Simulation summary

formula & space group & system & experiment & functional & result \\
\hline
AlBN2 & P3m1 & +4.5% shear strain between [11-20] and [1-100] & - & CHGNet 0.3.0 (machine-learned potential) & ΔE vs. the undeformed cell -14.82 meV/atom; τ -6.680 GPa \\
BiInNa2O4 & P2/m & - & - & r²SCAN & ΔE(VB1–VB2) 1.57 eV \\
zinc blende gallium arsenide & - & Mg incorporated on the Ga sublattice (MgGa) & GaAs (F-43m): defect level above the valence band 28.4 meV (for Mg, acceptor on Ga site) & r2SCAN with HSE06 band edges & ε(-/0) − Ev 0.03 eV; Ec − ε(-/0) 1.32 eV \\
Al17BeFe9 & I4mm & double counting: fixed, bands: r2scan, kelvin: 600 & - & r2SCAN+DMFT at 600 K with a fixed double counting, paramagnetic & DMFT bandgap Eg in the PM phase 0.0 eV \\
InIrPdSc & F-43m & - & - & r²SCAN & density of states at the Fermi level with spin-orbit coupling 0.49 per eV per atom \\
AlMo5Nb6 & C2/m & - & - & r2SCAN+SOC & mean density of states in a window of roughly ±0.4 eV centred on EF 0.616 states/eV per atom \\
AuCsTe2Zn & Cmme & - & - & BEEF-vdW & ΔEf -0.64 eV per atom \\
K2NaSb & P63/mmc & - & - & HSE06 & calculated bandgap 1.00 eV \\
N3TaZr & R-3 & - & - & r²SCAN & mean atomic volume 12.2 Å3/atom \\
AgCu2 & P63/mmc & - & - & r²SCAN & calculated bandgap 0.00 eV \\
I6MgRbSb & P312 & at 6 GPa & - & PBEsol & mean atomic volume 34.3 Å3/atom \\
AuBiSn & F-43m & - & - & r²SCAN & lowest zone-centre optic mode frequency (negative when imaginary) 75.12 cm-1 \\